crystal & space group & case & method & remark & γ_surf [J m⁻²] \\
\hline
PdScSi & Pnma & (001) surface, 7.5 Å thick & r²SCAN+SOC & - & 1.89 \\
In6Ag10P7 & P-4m2 & (201) surface & r2SCAN meta-GGA & - & 0.77 \\
A15 V3Si & - & (321) surface & r2SCAN meta-GGA & - & 2.63 \\
ZrPtSi & Pnma & (210) surface, ending in Si over Zr & r2SCAN meta-GGA & - & 1.86 \\
ZnSrCl4 & I41/a & (001) surface, 14.3 Å thick & r2SCAN meta-GGA & - & 0.25 \\
hexagonal ErH3 & - & (10-10) surface, terminated by H over ErH2 & r2SCAN meta-GGA & - & 1.19 \\
SnGe7 & P-43m & (100) surface & r²SCAN+rVV10 & - & 1.13 \\
W3Ta & Cmcm & (010) surface, terminated by W3Ta over W3Ta & r2SCAN meta-GGA & - & 3.37 \\
MoSi2-type PdTi2 & I4/mmm & (001) surface, terminated by a half layer of Pd over Ti & r2SCAN meta-GGA & - & 1.96 \\
ZnMgS2 & Pna21 & (210) surface & r2SCAN meta-GGA & - & 0.56 \\
columbite-type V2NiO6 & Pbcn & (010) surface, terminated by 2 O over 4 O & r²SCAN+U & - & 0.72 \\
AlSbO4 & P-421m & (101) surface & r²SCAN+rVV10 & - & 1.72 \\
PbBa2F6 & Immm & (100) surface, 8.6 Å thick & r2SCAN meta-GGA & - & 0.43 \\
Cu5Co2 & R-3m & (11-20) surface, 5.0 Å thick & DFT (PBEsol) & - & 2.21 \\
Sb8Te3 & R-3m & (0001) surface & r²SCAN+D4 & - & 0.18 \\
CaBaSi & Pnma & (201) surface & r2SCAN meta-GGA & - & 0.65 \\
CoBa2Si2O7 & C2/c & (010) surface, terminated by 2 Ba over 2 O & r²SCAN+U & - & 0.84 \\
Zn4MgTe5 & P3m1 & (11-20) surface & r²SCAN+rVV10 & - & 0.39 \\
PdBi2O4 & P4/ncc & (001) surface, terminated by PdO4 over 4 Bi & r2SCAN meta-GGA & - & 0.50 \\
In5Zn2Mg3N5S5 & Pmc21 & (210) surface & r2SCAN meta-GGA & - & 0.90 \\
RhBaGe3 & I4mm & (100) surface, 4.5 Å thick & HSE06 hybrid DFT & doubtful: it includes the strain energy of another functional's geometry & 0.85 \\
NASICON-type SrZr4P6O24 & - & (0001) surface, terminated by Zr over 3 O & r2SCAN meta-GGA & - & 0.88 \\
SnInCu8Y2 & P-4m2 & (113) surface & r2SCAN meta-GGA & - & 1.35 \\
PdOsNb6 & Pm-3 & (312) surface & r2SCAN meta-GGA & - & 2.69 \\